Simulation summary

According to PBEsol, La2PdPtSi4 in Amm2 has a unit cell volume of 311.3 Å³ and a number of formula units Z of 2.
According to PBE, β-Si3N4 has a unit cell volume of 150.5 Å³, a number of atoms in the cell of 14 and a volume per atom of 10.75 Å³.
According to PET-OMAD-S+D3(BJ) (machine-learned potential), 4H-SnS2 in P63mc, No. 186 has a unit cell volume of 126.7 Å³ and a number of formula units Z of 2.
At the r2SCAN level, double perovskite Cs2AgInBr6 in Fm-3m shows a unit cell volume (40 atoms) of 1355 Å³.
At the r2SCAN+rVV10 level, RbNa2AuSi4 in I4/mcm, No. 140 shows a unit cell volume (Z = 4) of 892.5 Å³ and a volume per atom of 27.89 Å³.
According to r2SCAN, CaCo3Cu5 in Imm2, No. 44 has a unit cell volume (Z = 14) of 1691 Å³.
At the HSE06 level, NbCoSi in F-43m shows a unit cell volume of 171.7 Å³ and a number of formula units Z of 4.
According to r2SCAN0, KBePO4 in Pna21, No. 33 has a unit cell volume of 345.0 Å³ and a number of formula units Z of 4.
According to TM, Al6P3As2Sb in P-4m2, No. 115 has a unit cell volume of 267.9 Å³, a number of atoms in the cell of 12 and a volume per atom of 22.32 Å³.
According to r2SCAN, Hf4GaC3 in P3m1, No. 156 has a unit cell volume (Z = 1) of 115.4 Å³.
According to r2SCAN, Ba3Sc2TaO9 in P-3m1, No. 164 has a unit cell volume (Z = 1) of 212.8 Å³ and a volume per atom of 14.19 Å³.
At the PBEsol level, In5PAs4 in Cm shows a unit cell volume of 552.2 Å³, a number of formula units Z of 2 and a volume per atom of 27.61 Å³.